Simulation summary

[r2SCAN] FeV₃ (P4/mmm, no. 123): maximum ρλ over the transport axes = 10.6 ×10⁻¹⁶ Ω m², current spin polarization = -10 %
[r2SCAN+D3(BJ)] Ba2Sc2O5 (Ima2), neutral O vacancy (6-fold site), 36-atom cell: theoretical maximum bandgap in the neighbourhood of the Fermi energy = 1.796 eV, theoretical E_gap (HOMO-LUMO) = 0.101 eV
[r2SCAN+U and HSE06] Cr₂InMnO₆ (P1, no. 1) (remark: signs depend on the cell's orientation): piezoelectric strain tensor component d11 = -2.8 pC/N, piezoelectric strain tensor component d12 = 2.7 pC/N, piezoelectric strain tensor component d13 = 0.6 pC/N, piezoelectric strain tensor component d14 = -3.3 pC/N, piezoelectric strain tensor component d15 = -0.6 pC/N, piezoelectric strain tensor component d16 = -1.3 pC/N
[r2SCAN] InPtZr₂ (P4/mmm, no. 123): electric field gradient (EFG) Vzz at zirconium nuclei = 1.23 ×10²¹ V/m², zirconium electric field gradient (EFG) asymmetry parameter = 0.00, modulus of the zirconium nuclear quadrupole coupling e²Qq/h = 5.22 MHz, highest nuclear quadrupole resonance frequency of zirconium = 1.57 MHz, electric field gradient (EFG) Vzz at indium nuclei = -14.2 ×10²¹ V/m², indium electric field gradient (EFG) asymmetry parameter = 0.00
[r2SCAN] KEuW2O8 (C2/c): Pugh's ratio B/G = 2.18, longitudinal speed of sound = 4.61 km s⁻¹, sound velocity vT (shear mode) = 2.46 km s⁻¹, average sound velocity = 2.75 km s⁻¹, ΘD = 343 K, κL,min = 0.93 W/(m·K)
[r2SCAN] LaMgAg2Al (I-4m2): reflectivity (450 nm) = 52 %, reflectivity (550 nm) = 58 %, reflectivity (633 nm) = 64 %, reflectivity (650 nm) = 65 %
[r2SCAN] apatite-type BrO₁₂Sr₅V₃, 300 K: cubic-to-harmonic force ratio in percent at classical thermal displacements = 15
[r2SCAN] Hf₂N₅V₃ (P6̄m2, no. 187), with the lattice vectors of Nb₂V₃N₅: electronic density of states near the Fermi level (within about 0.2 eV) = 0.374 states/eV per atom
[r2SCAN] FeB-type HfSi (Pnma): elastic compliance S11 at 0 K = 5.27 1/TPa, elastic compliance S22 at 0 K = 5.13 1/TPa, elastic compliance S33 at 0 K = 3.43 1/TPa, elastic compliance S12 at 0 K = -2.17 1/TPa, elastic compliance S13 at 0 K = -0.83 1/TPa, elastic compliance S23 at 0 K = -0.72 1/TPa
[LDA+U] AgFeNiO₅Sn (Pmn2₁, no. 31): spin-spiral wave vector magnitude q from the generalized Bloch theorem = 296 ° per nm
[HSE06+D3(BJ)] C₁₆H₄Cl₄N₄ (P1̄, no. 2): theoretical E_gap = 2.28 eV
[r2SCAN] ordered Hf₁.₅Zr₀.₅Mn (P4/mmm, no. 123): CIELAB lightness L* = 79, CIELAB a* = 2, CIE b* = 4, CIELAB chroma = 5